Calculated properties

When CsBiMgF6 (Imma) is calculated with r2SCAN, the formation energy is -3.09 eV/atom.

We ran r2SCAN on RuCu2Zn8 (C2/m) and found that its bulk modulus is 127 GPa.

When C7H6ClNO (P21/c) is calculated with r²SCAN+rVV10 shifted to the HSE06 gap, the refractive index at 589 nm (at 23° from a) is 1.62, the refractive index at 589 nm (along b) is 1.91 and the refractive index at 589 nm (at 26° from c) is 2.21.

When K5InSe4 (Pmn21) is calculated with HSE06, the calculated least direct gap is 2.91 eV.

When Cs4PaNp3S12 (Im-3m) is calculated with r²SCAN+rVV10, the formation energy is -1.61 eV/atom.

When Pd2AuZn3 (P4/mmm) is calculated with HSE06 (remark: without LO-TO splitting), the highest zone-center phonon is 196 cm-1.

We ran r2SCAN on ScNiZn5 (P4/mmm) and found that its resistivity times mean free path along worst axis is 12.2 ×10⁻¹⁶ Ω m².

We ran r²SCAN+rVV10 on SrCeAs2 (P63/mmc) and found that its field gradient Vzz (Sr) is -3.31 ×10²¹ V/m², its field gradient's asymmetry (Sr) is 0.00, its quadrupole coupling size (Sr) is 24.4 MHz, its highest NQR line (Sr) is 4.07 MHz, its field gradient Vzz (As) is 2.79 ×10²¹ V/m² and its field gradient's asymmetry (As) is 0.00.